First-principles data

| Formula | Symmetry | System | Theory | Directionally averaged κ_L at 300 K from the r2SCAN phonon BTE with one element's mass altered [W m⁻¹ K⁻¹] | Phonon thermal conductivity κ_ph in the highest-κ direction at 300 K, from the Boltzmann equation with r2SCAN and a modified mass for one element [W m⁻¹ K⁻¹] | Lowest directional κ_L at 300 K (r2SCAN, phonon BTE, mass of one element altered) [W m⁻¹ K⁻¹] | κ_lat anisotropy ratio (max/min) at 300 K from the r2SCAN phonon BTE with mass substitution on a single element | Mean phonon thermal conductivity of the isotopically pure crystal at 300 K from the Boltzmann transport equation in r2SCAN, with the mass of one element altered [W m⁻¹ K⁻¹] | Average frequency-normalised phonon broadening at 300 K from Boltzmann transport in r2SCAN with a modified mass for one element [%] |
|---|---|---|---|---|---|---|---|---|---|
| barium gold aluminum oxide Ba3Au2Al2O5 | I213, cubic | temperature: 300, mass of: Au, mass: 35.5 | Boltzmann equation in r²SCAN, with Au's mass set to 35.5 | 1.66 | 1.66 | 1.66 | 1.00 | 1.68 | 1.80 |